At the r²SCAN level, NbRu4Ga3 (Pmmm) shows a mean atoms-in-molecules (AIM) charge on Nb of 1.36 e, a mean atoms-in-molecules (AIM) charge on Ru of -0.70 e and a mean atoms-in-molecules (AIM) charge on Ga of 0.48 e.
At the r²SCAN+U level, Co2MgO8P2 (P21/c, monoclinic) shows a mean atoms-in-molecules (AIM) charge on Mg of 1.79 e, a mean atoms-in-molecules (AIM) charge on Co of 1.44 e, a mean atoms-in-molecules (AIM) charge on P of 3.89 e and a mean atoms-in-molecules (AIM) charge on O of -1.56 e.
According to r²SCAN, Nb2O15Sr4Ti3 (R-3m, rhombohedral) has a mean atoms-in-molecules (AIM) charge on Sr of 1.64 e, a mean atoms-in-molecules (AIM) charge on Ti of 2.35 e, a mean atoms-in-molecules (AIM) charge on Nb of 2.90 e and a mean atoms-in-molecules (AIM) charge on O of -1.29 e.
At the r²SCAN+rVV10 level, UO2F2 (R-3m) shows a mean atoms-in-molecules (AIM) charge on U of 3.19 e, a mean atoms-in-molecules (AIM) charge on O of -0.85 e and a mean atoms-in-molecules (AIM) charge on F of -0.74 e.
At the r²SCAN level, Sr2Mg6RhIr (Fm-3m) shows a mean atoms-in-molecules (AIM) charge on Sr of 1.29 e, a mean atoms-in-molecules (AIM) charge on Mg of 1.22 e, a mean atoms-in-molecules (AIM) charge on Rh of -4.86 e and a mean atoms-in-molecules (AIM) charge on Ir of -5.01 e.
At the r²SCAN level, CaMgCu2Ga2 (P-3m1) shows a mean atoms-in-molecules (AIM) charge on Ca of 1.41 e, a mean atoms-in-molecules (AIM) charge on Mg of 1.59 e, a mean atoms-in-molecules (AIM) charge on Cu of -0.84 e and a mean atoms-in-molecules (AIM) charge on Ga of -0.66 e.
According to r²SCAN, Al4GaPt (I41/amd, tetragonal) has a mean atoms-in-molecules (AIM) charge on Pt of -4.49 e, a mean atoms-in-molecules (AIM) charge on Ga of -2.61 e and a mean atoms-in-molecules (AIM) charge on Al of 1.77 e.
According to r²SCAN+U, CoO5RaYb2 (Immm, orthorhombic) has a mean atoms-in-molecules (AIM) charge on Ra of 1.57 e, a mean atoms-in-molecules (AIM) charge on Yb of 2.10 e, a mean atoms-in-molecules (AIM) charge on Co of 1.32 e and a mean atoms-in-molecules (AIM) charge on O of -1.42 e.
At the r²SCAN level, AuBa6PdRh2 (R3, rhombohedral) shows a mean atoms-in-molecules (AIM) charge on Ba of 1.05 e, a mean atoms-in-molecules (AIM) charge on Rh of -1.73 e, a mean atoms-in-molecules (AIM) charge on Pd of -1.48 e and a mean atoms-in-molecules (AIM) charge on Au of -1.33 e.
According to r²SCAN+rVV10, K2PbHgI6 (P1) has a mean atoms-in-molecules (AIM) charge on K of 0.85 e, a mean atoms-in-molecules (AIM) charge on Pb of 0.98 e, a mean atoms-in-molecules (AIM) charge on Hg of 0.50 e and a mean atoms-in-molecules (AIM) charge on I of -0.53 e.
At the r²SCAN level, Fe2HfSi (Cmcm, orthorhombic) shows a mean atoms-in-molecules (AIM) charge on Fe of -0.38 e, a mean atoms-in-molecules (AIM) charge on Hf of 1.52 e and a mean atoms-in-molecules (AIM) charge on Si of -0.76 e.
At the r²SCAN level, CdK2Tl3 (Cm, monoclinic) shows a mean atoms-in-molecules (AIM) charge on K of 0.74 e, a mean atoms-in-molecules (AIM) charge on Cd of -0.23 e and a mean atoms-in-molecules (AIM) charge on Tl of -0.42 e.